La5MgAl4 (P4/mmm) | r²SCAN | electric field gradient V$_{zz}$ at Mg: 0.59 ×10²¹ V/m² | EFG asymmetry (Mg): 0.00 | Mg quadrupolar coupling constant C$_{Q}$ (absolute value): 2.84 MHz | highest zero-field quadrupole resonance frequency of the Mg nuclei: 0.852 MHz
La$_{2}$NiRh$_{4}$Ge$_{3}$ (lanthanum nickel rhodium germanide) (P$\bar{4}$m2) | r²SCAN | electric field gradient V$_{zz}$ at La: 1.56 ×10²¹ V/m² | EFG asymmetry (La): 0.37 | La quadrupolar coupling constant C$_{Q}$ (absolute value): 7.75 MHz | highest zero-field quadrupole resonance frequency of the La nuclei: 1.64 MHz | electric field gradient V$_{zz}$ at Ni: 0.26 ×10²¹ V/m² | EFG asymmetry (Ni): 0.00
Ca-Cu-Zn-Bi compound Ca$_{3}$Cu$_{2}$Zn$_{2}$Bi$_{4}$ (P$\bar{3}$m1) | r2SCAN+rVV10 | electric field gradient V$_{zz}$ at Cu: 5.26 ×10²¹ V/m² | EFG asymmetry (Cu): 0.00 | Cu quadrupolar coupling constant C$_{Q}$ (absolute value): 28.0 MHz | highest zero-field quadrupole resonance frequency of the Cu nuclei: 14.0 MHz | electric field gradient V$_{zz}$ at Zn: 0.22 ×10²¹ V/m² | EFG asymmetry (Zn): 0.00
YNi3Co4O12 (Im-3) | r2SCAN+U | electric field gradient V$_{zz}$ at Co: -1.34 ×10²¹ V/m² | EFG asymmetry (Co): 0.61 | Co quadrupolar coupling constant C$_{Q}$ (absolute value): 13.6 MHz | highest zero-field quadrupole resonance frequency of the Co nuclei: 2.80 MHz | electric field gradient V$_{zz}$ at O: -11.2 ×10²¹ V/m² | EFG asymmetry (O): 0.06
C$_{16}$H$_{18}$N$_{4}$S$_{2}$ (P2$_{1}$/c) | r2SCAN+rVV10 | electric field gradient V$_{zz}$ at S: -19.9 ×10²¹ V/m² | EFG asymmetry (S): 0.80 | S quadrupolar coupling constant C$_{Q}$ (absolute value): 33.4 MHz | highest zero-field quadrupole resonance frequency of the S nuclei: 18.4 MHz
ordered Cs$_{1.5}$K$_{0.5}$PoO$_{3}$ (P$\bar{3}$m1) | r2SCAN+rVV10 | electric field gradient V$_{zz}$ at K: -1.02 ×10²¹ V/m² | EFG asymmetry (K): 0.00 | K quadrupolar coupling constant C$_{Q}$ (absolute value): 1.49 MHz | highest zero-field quadrupole resonance frequency of the K nuclei: 0.747 MHz | electric field gradient V$_{zz}$ at Po: -62.1 ×10²¹ V/m² | EFG asymmetry (Po): 0.00
PdPtGe$_{2}$ (palladium platinum germanide) (P2$_{1}$/m) | r²SCAN | electric field gradient V$_{zz}$ at Pd: 2.67 ×10²¹ V/m² | EFG asymmetry (Pd): 0.33 | Pd quadrupolar coupling constant C$_{Q}$ (absolute value): 42.7 MHz | highest zero-field quadrupole resonance frequency of the Pd nuclei: 12.5 MHz
Fe-Pd-Cu compound FePdCu (P2$_{1}$/m) | r²SCAN | electric field gradient V$_{zz}$ at Fe: 3.42 ×10²¹ V/m² | EFG asymmetry (Fe): 0.37 | electric field gradient V$_{zz}$ at Pd: 1.19 ×10²¹ V/m² | EFG asymmetry (Pd): 0.26 | Pd quadrupolar coupling constant C$_{Q}$ (absolute value): 18.9 MHz | highest zero-field quadrupole resonance frequency of the Pd nuclei: 5.60 MHz
Cs$_{3}$Rb$_{2}$InBr$_{6}$ (cesium rubidium indium bromide) (C2/m) | r2SCAN+rVV10 | electric field gradient V$_{zz}$ at Rb: 1.28 ×10²¹ V/m² | EFG asymmetry (Rb): 0.20 | Rb quadrupolar coupling constant C$_{Q}$ (absolute value): 4.14 MHz | highest zero-field quadrupole resonance frequency of the Rb nuclei: 2.08 MHz | electric field gradient V$_{zz}$ at In: 0.77 ×10²¹ V/m² | EFG asymmetry (In): 0.32
BaV$_{6}$O$_{11}$ (barium vanadium oxide) (Cmcm) | r2SCAN+U | electric field gradient V$_{zz}$ at Ba: -7.07 ×10²¹ V/m² | EFG asymmetry (Ba): 0.28 | Ba quadrupolar coupling constant C$_{Q}$ (absolute value): 40.4 MHz | highest zero-field quadrupole resonance frequency of the Ba nuclei: 20.4 MHz
GdCu$_{3}$(OH)$_{6}$Cl$_{3}$ (P$\bar{3}$m1) | r2SCAN+U | electric field gradient V$_{zz}$ at H: 3.83 ×10²¹ V/m² | EFG asymmetry (H): 0.05 | H quadrupolar coupling constant C$_{Q}$ (absolute value): 0.265 MHz | highest zero-field quadrupole resonance frequency of the H nuclei: 0.202 MHz
K$_{2}$NaI$_{3}$ (potassium sodium iodide) (Immm) | r2SCAN+rVV10 | electric field gradient V$_{zz}$ at K: 0.24 ×10²¹ V/m² | EFG asymmetry (K): 0.13 | K quadrupolar coupling constant C$_{Q}$ (absolute value): 0.353 MHz | highest zero-field quadrupole resonance frequency of the K nuclei: 0.177 MHz | electric field gradient V$_{zz}$ at Na: 0.28 ×10²¹ V/m² | EFG asymmetry (Na): 0.59
YMg2GaGe2 (Pmc21) | r²SCAN | electric field gradient V$_{zz}$ at Y: 2.50 ×10²¹ V/m² | EFG asymmetry (Y): 0.78 | electric field gradient V$_{zz}$ at Ga: 4.08 ×10²¹ V/m² | EFG asymmetry (Ga): 0.22 | Ga quadrupolar coupling constant C$_{Q}$ (absolute value): 16.9 MHz | highest zero-field quadrupole resonance frequency of the Ga nuclei: 8.50 MHz
Ti-Mn-Ga compound Ti$_{3}$Mn$_{2}$Ga$_{6}$ (Pmmn) | r²SCAN | electric field gradient V$_{zz}$ at Mn: 4.17 ×10²¹ V/m² | EFG asymmetry (Mn): 0.04 | Mn quadrupolar coupling constant C$_{Q}$ (absolute value): 33.3 MHz | highest zero-field quadrupole resonance frequency of the Mn nuclei: 9.98 MHz
Sc-V-Pt compound ScV$_{2}$Pt$_{9}$ (P4/mmm) | r²SCAN | electric field gradient V$_{zz}$ at Sc: 0.20 ×10²¹ V/m² | EFG asymmetry (Sc): 0.00 | Sc quadrupolar coupling constant C$_{Q}$ (absolute value): 1.09 MHz | highest zero-field quadrupole resonance frequency of the Sc nuclei: 0.233 MHz | electric field gradient V$_{zz}$ at V: -0.27 ×10²¹ V/m² | EFG asymmetry (V): 0.00
La$_{2}$Ni$_{4}$RhGe$_{3}$ (lanthanum nickel rhodium germanide) (P$\bar{4}$m2) | r²SCAN | electric field gradient V$_{zz}$ at La: -1.56 ×10²¹ V/m² | EFG asymmetry (La): 0.79 | La quadrupolar coupling constant C$_{Q}$ (absolute value): 7.78 MHz | highest zero-field quadrupole resonance frequency of the La nuclei: 1.56 MHz | electric field gradient V$_{zz}$ at Rh: 1.31 ×10²¹ V/m² | EFG asymmetry (Rh): 0.00
Sr-Pt-In-Sn compound Sr$_{2}$Pt$_{2}$In$_{3}$Sn (Cm) | r²SCAN | electric field gradient V$_{zz}$ at Sn: 12.5 ×10²¹ V/m² | EFG asymmetry (Sn): 0.27
Na$_{2}$YGaCl$_{6}$ (sodium yttrium gallium chloride) (R3) | r2SCAN+rVV10 | electric field gradient V$_{zz}$ at Y: 0.31 ×10²¹ V/m² | EFG asymmetry (Y): 0.00 | electric field gradient V$_{zz}$ at Ga: 0.97 ×10²¹ V/m² | EFG asymmetry (Ga): 0.00 | Ga quadrupolar coupling constant C$_{Q}$ (absolute value): 4.01 MHz | highest zero-field quadrupole resonance frequency of the Ga nuclei: 2.01 MHz
Cs$_{2}$AcUS$_{4}$ (cesium actinium uranium sulfide) (P2/m) | r2SCAN+rVV10 | electric field gradient V$_{zz}$ at Ac: 18.2 ×10²¹ V/m² | EFG asymmetry (Ac): 0.35
Rb3TcF8 (P63mc) | r²SCAN | electric field gradient V$_{zz}$ at Rb: -2.52 ×10²¹ V/m² | EFG asymmetry (Rb): 0.17 | Rb quadrupolar coupling constant C$_{Q}$ (absolute value): 8.14 MHz | highest zero-field quadrupole resonance frequency of the Rb nuclei: 4.09 MHz | electric field gradient V$_{zz}$ at Tc: 8.82 ×10²¹ V/m² | EFG asymmetry (Tc): 0.00
TaNbMo2 (P4/mmm) | r²SCAN | electric field gradient V$_{zz}$ at Ta: -1.45 ×10²¹ V/m² | EFG asymmetry (Ta): 0.00 | Ta quadrupolar coupling constant C$_{Q}$ (absolute value): 111 MHz | highest zero-field quadrupole resonance frequency of the Ta nuclei: 23.8 MHz | electric field gradient V$_{zz}$ at Nb: 0.58 ×10²¹ V/m² | EFG asymmetry (Nb): 0.00
La-Al-Sn compound La$_{4}$AlSn$_{8}$ (Pmm2) | r²SCAN | electric field gradient V$_{zz}$ at Al: 0.22 ×10²¹ V/m² | EFG asymmetry (Al): 0.66 | Al quadrupolar coupling constant C$_{Q}$ (absolute value): 0.776 MHz | highest zero-field quadrupole resonance frequency of the Al nuclei: 0.217 MHz
Nb2Rh2GaSb (I-42d) | r²SCAN | electric field gradient V$_{zz}$ at Nb: -2.25 ×10²¹ V/m² | EFG asymmetry (Nb): 0.98 | Nb quadrupolar coupling constant C$_{Q}$ (absolute value): 17.4 MHz | highest zero-field quadrupole resonance frequency of the Nb nuclei: 2.66 MHz | electric field gradient V$_{zz}$ at Rh: -4.53 ×10²¹ V/m² | EFG asymmetry (Rh): 0.98
CaRhZn4 (F-43m) | r²SCAN | electric field gradient V$_{zz}$ at Ca: 0.00 ×10²¹ V/m² | electric field gradient V$_{zz}$ at Rh: 0.00 ×10²¹ V/m² | electric field gradient V$_{zz}$ at Zn: -0.96 ×10²¹ V/m² | EFG asymmetry (Zn): 0.00 | Zn quadrupolar coupling constant C$_{Q}$ (absolute value): 2.83 MHz | highest zero-field quadrupole resonance frequency of the Zn nuclei: 0.850 MHz